Simulation summary

At the r²SCAN with HSE06 band edges level, a Be atom occupying a B lattice site in B6Ge2O16Sr3 in P-1 (crystallographic site 2i, (x, y, z) = (0.27, 0.74, 0.3)) (remark: further charges may be stable) shows a trap level E_t − E_v (0/−) of 1.90 eV and a trap depth E_c − E_t (0/−) of 4.71 eV. At the r2SCAN meta-GGA level, BiDy3Li4S8 in R-3m (remark: 4f levels left out) shows an energy above the convex hull of 3 meV per atom, a density of 4.92 g/cm³ and a spin-orbit-corrected formation energy per atom of -1.781 eV per atom. According to r2SCAN meta-GGA, MoO12Y6 in R-3 has a mean Y Bader volume of 12.4 Å³, a mean Mo Bader volume of 8.6 Å³ and a mean O Bader volume of 14.4 Å³. According to MACE-MPA-0 (machine-learned potential), LaLi2Se4Y in P2/m has a Hill-averaged shear modulus G_H of 19.14 GPa, a VRH Young's modulus of 49.13 GPa, a Poisson's ratio (Hill) of 0.283, a longitudinal acoustic velocity (polycrystalline average) of 3.683 km/s, a polycrystalline shear wave velocity of 2.025 km/s and an elastic Debye temperature θ_D of 230.5 K. At the r2SCAN meta-GGA level, As4PaPuU2 in P2/m shows a J_s of 0.070 T and a spin polarization P at the Fermi energy of 52 %. According to OFR2, Cu2MgSe4Si in I-42m has a m_e* of 0.14 m₀. When Si (Fd-3m) is measured, the defect level above the valence band is 0.73 eV (for Te, double donor, Te+/Te2+ (A-center), optical threshold, approximate, photo-ESR) and the defect level below the conduction band is 0.41 eV (for Te, substitutional double donor, second ionization (+/2+)). According to r²SCAN with HSE06 band edges, Te on Si's site in diamond cubic Si in Fd-3m (remark: further charges may be stable) has a trap level E_t − E_v (2+/+) of 0.65 eV and a trap depth E_c − E_t (2+/+) of 0.50 eV. According to r2SCAN meta-GGA, a P atom occupying a C lattice site paired with a Be atom occupying a Si lattice site in 4H-CSi in P6_3mc has a lowest energy found relative to the nearest-neighbour configuration for defects 3.61 Å apart in charge state -1 of 0.97 eV. According to r2SCAN meta-GGA, SmAgAs2 in Pnma has a NN As–As separation of 2.58 Å, a nearest-neighbour bond length d(Ag–As) of 2.77 Å and a nearest-neighbour bond length d(Sm–As) of 2.99 Å. At the r2SCAN meta-GGA level, MnAl4 in Cm shows a C44 of 62.7 GPa, a C55 of 67.6 GPa, a C66 of 54.0 GPa, a C15 of 1.1 GPa, a C25 of -4.2 GPa and a C35 of 6.4 GPa. According to r2SCAN meta-GGA, AgC4K3N4S4 in P2_1/c has an energy above the convex hull of 108 meV per atom, an E_coh per atom of 4.52 eV per atom and a density of 2.17 g/cm³. At the r2SCAN meta-GGA level, CaHfWO6 in P-31c (at 600 K) shows an a-axis lattice thermal conductivity of a single 100 nm grain of 2.4 W m-1 K-1, a κ_L along b in a single 100 nm grain of 2.4 W m-1 K-1 and a c-axis κ_ph within one 100 nm crystallite of 1.2 W m-1 K-1. According to r²SCAN+rVV10, BaGa2I6 in R3 has a mean Ba Bader volume of 30.2 Å³, a mean Ga Bader volume of 17.8 Å³ and a mean I Bader volume of 53.1 Å³. At the r2SCAN meta-GGA level, BaMg2O7Si2 in Pnma shows a magnetic moment per atom of 0.00 μB per atom. At the r2SCAN meta-GGA level, a random alloy of V0.75Cr0.25 in Im-3m shows a mixing energy of 27.5 meV per atom, a solid-solution interaction parameter W of 0.147 eV per shared site, a density of 6.57 g/cm³ and an excess volume over the linear Vegard interpolation between end members of -1.9 %. According to a learned potential, a-Si0.93Mg0.07O1.93 has a density of 2.209 g/cm³, an atomic density of 66.394 atoms/nm³ and a mean coordination number (CN) of cations of 4.025.